[PET-MAD] CdCl2 [Pnnm], temperature: 800: mean linear thermal expansion coefficient from 300 to 800 K by molecular dynamics with a universal interatomic potential = 38.4 ×10⁻⁶ K⁻¹
[r2SCAN meta-GGA] Cd2Os(CN)6 [P-31m]: ΔHf = 0.10 eV atom⁻¹